Simulation summary

PET-OMAD-S (machine-learned potential) gives AgGaSe2 (silver gallium selenide) (space group P4_2/m) a lowest ω_opt(Γ) (< 0 if imaginary) of 39.80 cm^-1.

BEEF-vdW gives TaRu2Cu (space group Fm-3m) a lowest ω_opt(Γ) (< 0 if imaginary) of 144.6 cm^-1.